Simulation summary

compound & theory & remark & volumetric mass density [g/cm3] & elastic modulus (E) [GPa] & average coordination number of the cations & average bond length [Å] & formation energy per atom [eV atom⁻¹] \\
\hline
non-crystalline 42.9Bi2O3–57.1TeO2 (mol%) & r2SCAN+rVV10 & a learned potential made the glass & 7.394 & 41.974 & 4.959 & 2.219 & -1.247 \\